First-principles data

We ran DFT (r2SCAN) on Ba4AgSb3O12 (Im-3m) and found that its constant-volume heat capacity at 50 K is 110 J/(mol K), its constant-volume heat capacity at 100 K is 234 J/(mol K), its constant-volume heat capacity at 200 K is 360 J/(mol K), its constant-volume heat capacity at 298 K is 416 J/(mol K), its constant-volume heat capacity at 600 K is 474 J/(mol K) and its constant-volume heat capacity at 1000 K is 490 J/(mol K).
We ran r2SCAN+rVV10 on Ag2MgGeSe4 (I-4) and found that its constant-volume heat capacity at 50 K is 81.6 J/(mol K), its constant-volume heat capacity at 100 K is 136.8 J/(mol K), its constant-volume heat capacity at 200 K is 177.6 J/(mol K), its constant-volume heat capacity at 298 K is 188.8 J/(mol K), its constant-volume heat capacity at 600 K is 196.8 J/(mol K) and its constant-volume heat capacity at 1000 K is 198.4 J/(mol K).
When NaPr(SeO4)2 (P-1) is calculated with DFT (r2SCAN), the constant-volume heat capacity at 50 K is 54 J/(mol K), the constant-volume heat capacity at 100 K is 118 J/(mol K), the constant-volume heat capacity at 200 K is 186 J/(mol K), the constant-volume heat capacity at 298 K is 223 J/(mol K), the constant-volume heat capacity at 600 K is 271 J/(mol K) and the constant-volume heat capacity at 1000 K is 288 J/(mol K).
We ran r2SCAN+rVV10 on NaClO4·2H2O (P-1) and found that its constant-volume heat capacity at 50 K is 47 J/(mol K), its constant-volume heat capacity at 100 K is 89 J/(mol K), its constant-volume heat capacity at 200 K is 144 J/(mol K), its constant-volume heat capacity at 298 K is 178 J/(mol K), its constant-volume heat capacity at 600 K is 228 J/(mol K) and its constant-volume heat capacity at 1000 K is 253 J/(mol K).